We ran r²SCAN on H8Rb3Tc (I-42m, No. 121) and found that its G-modulus is 11.7 GPa, its Young's modulus is 30.2 GPa, its Poisson ratio is 0.29, its calculated density is 3.39 g/cm³, its K is 24.4 GPa and its universal anisotropy index A^U is 0.64. We ran r²SCAN on SrCaBiTaO6 (P21) and found that its G-modulus is 48 GPa and its Young's modulus is 127 GPa.